DFT results

When rhombohedral AgNO₃ (R3m) is calculated with r2SCAN meta-GGA, the elastic stiffness C11 is 85.8 GPa, the elastic stiffness C12 is 63.7 GPa, the elastic stiffness C13 is 21.6 GPa, the elastic stiffness C33 is 45.8 GPa, the elastic stiffness C44 is 2.7 GPa and the elastic stiffness C14 is -4.1 GPa.
We ran r2SCAN meta-GGA on orthorhombic PtFe₅ (Cmmm) and found that its elastic stiffness C44 is 40.8 GPa, its elastic stiffness C55 is 98.3 GPa and its elastic stiffness C66 is 116 GPa.
We ran r2SCAN meta-GGA on ortho-II Cu₆Y₂Ba₄O₁₃ and found that its elastic stiffness C44 is 34.1 GPa, its elastic stiffness C55 is 47.3 GPa and its elastic stiffness C66 is 88.8 GPa.
When tetragonal Pd₄RuSc₅ (P4/mmm) is calculated with r2SCAN meta-GGA, the elastic stiffness C11 is 201 GPa, the elastic stiffness C12 is 86.1 GPa, the elastic stiffness C13 is 95.0 GPa, the elastic stiffness C33 is 187 GPa, the elastic stiffness C44 is 48.4 GPa and the elastic stiffness C66 is 46.1 GPa.
When monoclinic AuGeAs (C2) is calculated with r2SCAN meta-GGA, the elastic stiffness C44 is 64.2 GPa, the elastic stiffness C55 is 61.6 GPa, the elastic stiffness C66 is 22.2 GPa, the elastic stiffness C15 is -26.7 GPa, the elastic stiffness C25 is -5.0 GPa and the elastic stiffness C35 is -49.8 GPa.
We ran r2SCAN meta-GGA on monoclinic Al₂Ta₃Si₄ (C2) and found that its elastic stiffness C11 is 370 GPa, its elastic stiffness C12 is 72.5 GPa, its elastic stiffness C13 is 68.7 GPa, its elastic stiffness C22 is 345 GPa, its elastic stiffness C23 is 77.5 GPa and its elastic stiffness C33 is 450 GPa.
We ran r2SCAN meta-GGA on cubic Zn₄Ni₄Sr₃ (I4̄3m) and found that its elastic stiffness C11 is 109 GPa, its elastic stiffness C12 is 47.2 GPa and its elastic stiffness C44 is 30.1 GPa.
When Ba2MgBi2 (Cmc21) is calculated with r²SCAN+rVV10 and r²SCAN, the elastic stiffness C11 is 62.8 GPa, the elastic stiffness C12 is 20.7 GPa, the elastic stiffness C13 is 21.8 GPa, the elastic stiffness C22 is 47.7 GPa, the elastic stiffness C23 is 21.2 GPa and the elastic stiffness C33 is 35.2 GPa.
We ran r²SCAN+rVV10 on rhombohedral GeAs₂Te₄ (R3̄m) and found that its elastic stiffness C11 is 103 GPa, its elastic stiffness C12 is 21.8 GPa, its elastic stiffness C13 is 24.5 GPa, its elastic stiffness C33 is 42.7 GPa, its elastic stiffness C44 is 29.7 GPa and its elastic stiffness C14 is 14.5 GPa.
When monoclinic MnAsSe₄ (C2/m) is calculated with r²SCAN+rVV10, the elastic stiffness C46 is -5.0 GPa.
We ran r2SCAN meta-GGA on RhSe2 (Pnma) and found that its elastic stiffness C11 is 158 GPa, its elastic stiffness C12 is 83.4 GPa, its elastic stiffness C13 is 58.7 GPa, its elastic stiffness C22 is 184 GPa, its elastic stiffness C23 is 52.8 GPa and its elastic stiffness C33 is 187 GPa.
When tetragonal ordered Mg₀.₅Zn₂.₅Ga₄ (I4̄) is calculated with r2SCAN meta-GGA, the elastic stiffness C11 is 101 GPa, the elastic stiffness C12 is 39.1 GPa, the elastic stiffness C13 is 41.7 GPa, the elastic stiffness C33 is 106 GPa and the elastic stiffness C66 is 22.7 GPa.
When monoclinic GaZn₂Au₈ (C2/m) is calculated with r2SCAN meta-GGA, the elastic stiffness C44 is 38.9 GPa, the elastic stiffness C55 is 12.1 GPa, the elastic stiffness C66 is 25.4 GPa, the elastic stiffness C15 is -10.8 GPa, the elastic stiffness C25 is -0.2 GPa and the elastic stiffness C35 is -5.8 GPa.
When orthorhombic YOF (Pnma) is calculated with r2SCAN meta-GGA, the elastic stiffness C44 is 100 GPa, the elastic stiffness C55 is 54.0 GPa and the elastic stiffness C66 is 48.0 GPa.
We ran r²SCAN+rVV10 on Bi2Te3 (Pnma) (remark: elastically unstable) and found that its elastic stiffness C11 is 23.6 GPa, its elastic stiffness C12 is 14.1 GPa, its elastic stiffness C13 is 17.7 GPa, its elastic stiffness C22 is 59.1 GPa, its elastic stiffness C23 is 22.0 GPa and its elastic stiffness C33 is 51.9 GPa.
We ran r²SCAN+rVV10 on C12H20N14Ni (P-1) and found that its elastic stiffness C45 is -3.0 GPa, its elastic stiffness C46 is -4.6 GPa and its elastic stiffness C56 is 0.0 GPa.